DFT results

Formula & Space group & Case & Method & Result & observed \\
\hline
beta-Nb₂C & P3̄1m & - & r²SCAN with the coupling to phonons & Sommerfeld coefficient γ (r2SCAN, SOC-corrected where applicable) 3.30 mJ/(mol K²) & NbC0.5 (alloy, orthorhombic): Sommerfeld coefficient = 0.839 mJ/(mol K²) \\
orthorhombic PdBa₃P₄ & Immm & - & r²SCAN+rVV10 & energy above the ground-state hull 72 meV atom⁻¹; crystal binding energy relative to isolated atoms 4.23 eV per atom; DOS at the Fermi level 0.24 per eV per atom; γ_bare 4.56 mJ/(mol K²); ρ_calc 4.89 g/cc & - \\
tetragonal Ag₂Ti₃ & I4/mmm & - & r²SCAN & energy above the ground-state hull 46 meV atom⁻¹; crystal binding energy relative to isolated atoms 3.96 eV per atom; DOS at the Fermi level 0.72 per eV per atom; γ_bare 8.50 mJ/(mol K²); ρ_calc 6.96 g/cc & - \\
YPd4Au3 & Pmma & - & r²SCAN & energy above the ground-state hull 24 meV atom⁻¹; crystal binding energy relative to isolated atoms 4.34 eV per atom; DOS at the Fermi level 0.31 per eV per atom; γ_bare 5.84 mJ/(mol K²); ρ_calc 13.42 g/cc; formation energy with SOC -0.499 eV per atom & - \\
D022 Ni₃Nb & - & - & PBEsol+DMFT & electronic specific heat coefficient 4.564 mJ/(mol K²) & - \\
orthorhombic Au₂O₃ & Fdd2 & - & r²SCAN & minimum optical phonon frequency ω_min at the Γ point (imaginary modes negative) 90.32 1/cm; orientation-averaged linear thermal expansion coefficient αL(300 K) 5.420 ppm/K; macroscopic Grüneisen parameter at 300 K 0.630; isobaric heat capacity Cp at T = 300 K 95.40 J/(mol K); entropy at 298.15 K 107.25 J/(mol K) & heat capacity = 114 J/(mol K) (298 K), standard entropy = 125.5 J/(mol K) (298 K) \\
B2 AlSc & Pm3̄m & - & r²SCAN & energy above the ground-state hull 6 meV atom⁻¹; crystal binding energy relative to isolated atoms 4.28 eV per atom; DOS at the Fermi level 0.36 per eV per atom; γ_bare 1.70 mJ/(mol K²); ρ_calc 3.12 g/cc & - \\
NiAs-type AlAs & P63/mmc & - & r²SCAN & isochoric molar heat capacity at 50 K 11.0 J/(mol K); isochoric molar heat capacity at 100 K 28.4 J/(mol K); isochoric molar heat capacity at 200 K 42.4 J/(mol K); isochoric molar heat capacity at 298 K 46.2 J/(mol K); isochoric molar heat capacity at 600 K 49.0 J/(mol K); isochoric molar heat capacity at 1000 K 49.6 J/(mol K) & AlAs (cubic, F-43m): heat capacity = 45.8 J/(mol K) (300 K) \\
tetragonal Pt₄Y₂Ge₃Sb & P4̄m2 & - & r²SCAN & energy above the ground-state hull 101 meV atom⁻¹; crystal binding energy relative to isolated atoms 5.39 eV per atom; DOS at the Fermi level 0.55 per eV per atom; γ_bare 13.0 mJ/(mol K²); ρ_calc 11.2 g/cc; formation energy with SOC -0.855 eV per atom & - \\
Hf5MoN6 & P-62m & (10-10) surface, 4.6 Å film & PBEsol+DMFT & electronic specific heat coefficient 20.48 mJ/(mol K²) & - \\
orthorhombic PtCo₃V₂ & Cmmm & - & r²SCAN & energy above the ground-state hull 126 meV atom⁻¹; crystal binding energy relative to isolated atoms 5.02 eV per atom; DOS at the Fermi level 0.68 per eV per atom; γ_bare 9.54 mJ/(mol K²); ρ_calc 10.75 g/cc; formation energy with SOC -0.154 eV per atom & - \\
CaIr3Sn2 & P6/mmm & - & r²SCAN & energy above the ground-state hull 141 meV atom⁻¹; crystal binding energy relative to isolated atoms 5.31 eV per atom; DOS at the Fermi level 0.46 per eV per atom; γ_bare 6.48 mJ/(mol K²); ρ_calc 11.95 g/cc; formation energy with SOC -0.297 eV per atom & - \\
LuCu5 & F-43m & - & r²SCAN & energy above the ground-state hull 0.0 meV atom⁻¹; crystal binding energy relative to isolated atoms 4.15 eV per atom; DOS at the Fermi level 0.54 per eV per atom; γ_bare 7.68 mJ/(mol K²); ρ_calc 9.94 g/cc & - \\
trigonal Zn₂TeSe & P3m1 & - & r²SCAN+rVV10 & isochoric molar heat capacity at 50 K 37.6 J/(mol K); isochoric molar heat capacity at 100 K 70.4 J/(mol K); isochoric molar heat capacity at 200 K 90.4 J/(mol K); isochoric molar heat capacity at 298 K 95.6 J/(mol K); isochoric molar heat capacity at 600 K 98.8 J/(mol K); isochoric molar heat capacity at 1000 K 99.2 J/(mol K) & - \\
tetragonal GaNi₆V & P4/mmm & - & r²SCAN & energy above the ground-state hull 0.0 meV atom⁻¹; crystal binding energy relative to isolated atoms 4.71 eV per atom; DOS at the Fermi level 0.19 per eV per atom; γ_bare 3.60 mJ/(mol K²); ρ_calc 8.98 g/cc & - \\
hexagonal PtTi₃C₂ & P6₃/mmc & element: Pt, at: M & r²SCAN, harmonic & high-to-low edge ratio of the lowest-lying vibrational band gap at the r2SCAN level (1 if no gap opens) 1.31; vibrational zero-point energy at the r²SCAN level 66.3 meV atom⁻¹; vib. entropy (298 K, r2SCAN) 123.6 J/(mol K); frequency of the lowest phonon branch at M calculated with the r²SCAN functional (negative values denote imaginary frequencies) 58 1/cm; average vibrational frequency of Pt (r2SCAN) 77 1/cm; r²SCAN average force constant of platinum 79 N/m & - \\
monoclinic In₃Au₂MgCa₂ & Cm & - & r²SCAN & energy above the ground-state hull 22 meV atom⁻¹; crystal binding energy relative to isolated atoms 3.13 eV per atom; DOS at the Fermi level 0.34 per eV per atom; γ_bare 6.40 mJ/(mol K²); ρ_calc 7.43 g/cc; formation energy with SOC -0.657 eV per atom & - \\
C36 Co₂Ti & - & - & r²SCAN+DMFT at 600 K with a fixed double counting & percentage of magnetic-ion-derived states at the poorer edge of the DMFT gap Eg, reported as 0 if Eg is zero or set by a wide band 0.00 %; electronic heat capacity coefficient by DMFT 14.4 mJ/(mol K²) & - \\
monoclinic RhCuAg₂O₄ & P2/m & - & r²SCAN & energy above the ground-state hull 0.0 meV atom⁻¹; crystal binding energy relative to isolated atoms 3.94 eV per atom; DOS at the Fermi level 0.05 per eV per atom; γ_bare 0.96 mJ/(mol K²); ρ_calc 7.57 g/cc & - \\
BiPdS & P213 & - & r²SCAN & energy above the ground-state hull 0.0 meV atom⁻¹; crystal binding energy relative to isolated atoms 3.51 eV per atom; DOS at the Fermi level 0.34 per eV per atom; γ_bare 2.40 mJ/(mol K²); ρ_calc 9.03 g/cc; formation energy with SOC -0.349 eV per atom & - \\
Y6Sc2Mg & P42/mnm & - & r²SCAN & energy above the ground-state hull 74 meV atom⁻¹; crystal binding energy relative to isolated atoms 3.78 eV per atom; DOS at the Fermi level 0.97 per eV per atom; γ_bare 20.61 mJ/(mol K²); ρ_calc 3.92 g/cc & - \\
orthorhombic ThGdB₈ & Cmmm & - & r²SCAN & energy above the ground-state hull 2 meV atom⁻¹; crystal binding energy relative to isolated atoms 6.60 eV per atom; DOS at the Fermi level 0.16 per eV per atom; γ_bare 3.8 mJ/(mol K²); ρ_calc 7.46 g/cc; formation energy with SOC -0.644 eV per atom & - \\
orthorhombic CuMg₂La & Cmcm & - & r²SCAN & energy above the ground-state hull 0.0 meV atom⁻¹; crystal binding energy relative to isolated atoms 2.98 eV per atom; DOS at the Fermi level 0.53 per eV per atom; γ_bare 4.96 mJ/(mol K²); ρ_calc 4.45 g/cc & - \\
monoclinic NiCuTe₄ & C2/m & - & r²SCAN & energy above the ground-state hull 38 meV atom⁻¹; crystal binding energy relative to isolated atoms 3.04 eV per atom; DOS at the Fermi level 0.44 per eV per atom; γ_bare 6.18 mJ/(mol K²); ρ_calc 7.40 g/cc; formation energy with SOC -0.103 eV per atom & - \\
ZrAl2Si & I4/mmm & - & PBEsol & minimum optical phonon frequency ω_min at the Γ point (imaginary modes negative) 115.9 1/cm; orientation-averaged linear thermal expansion coefficient αL(300 K) 10.81 ppm/K; CTE perpendicular to c at 300 K 8.666 ppm/K; c-axis coefficient of thermal expansion (CTE) at 300 K 15.09 ppm/K; macroscopic Grüneisen parameter at 300 K 1.670; isobaric heat capacity Cp at T = 300 K 91.76 J/(mol K) & - \\
trigonal Bi₂LaLi₃ & P3̄m1 & - & r²SCAN & isochoric molar heat capacity at 50 K 54.6 J/(mol K); isochoric molar heat capacity at 100 K 93.0 J/(mol K); isochoric molar heat capacity at 200 K 127.2 J/(mol K); isochoric molar heat capacity at 298 K 138.0 J/(mol K); isochoric molar heat capacity at 600 K 146.4 J/(mol K); isochoric molar heat capacity at 1000 K 148.8 J/(mol K) & - \\
monoclinic ScAgBaS₃ & P2₁/m & - & r²SCAN & S_vib(50 K) 27.6 J/(mol K); S_vib(100 K) 75.0 J/(mol K); S_vib(200 K) 153.6 J/(mol K); S_vib(298 K) 207.6 J/(mol K); S_vib(600 K) 309.0 J/(mol K); S_vib(1000 K) 384.6 J/(mol K) & - \\
orthorhombic Cu₅Pt₆As & Immm & - & r²SCAN & energy above the ground-state hull 35 meV atom⁻¹; crystal binding energy relative to isolated atoms 4.90 eV per atom; DOS at the Fermi level 0.37 per eV per atom; γ_bare 10.4 mJ/(mol K²); ρ_calc 15.73 g/cc; formation energy with SOC -0.174 eV per atom & - \\
orthorhombic SnSrO₂ & Pbca & - & PET-MAD, harmonic, at constant volume, on a structure that the potential relaxed and DFT didn't & constant-volume heat capacity CV at 298 K (MLIP, harmonic approximation) 85.2 J/(mol K) & - \\
tetragonal Al₃Fe₄ & I4/mmm & ε_[001] = +4.5%, uniaxial & PBEsol+DMFT & electronic specific heat coefficient 192.92 mJ/(mol K²) & - \\
tetragonal Pt₂CoW & I4/mmm & - & PBEsol+DMFT & electronic specific heat coefficient 15.636 mJ/(mol K²) & - \\
tetragonal Pd₇ScSr₂P₃ & I4̄m2 & - & r²SCAN & energy above the ground-state hull 15 meV atom⁻¹; crystal binding energy relative to isolated atoms 4.53 eV per atom; DOS at the Fermi level 0.35 per eV per atom; γ_bare 10.7 mJ/(mol K²); ρ_calc 7.56 g/cc & - \\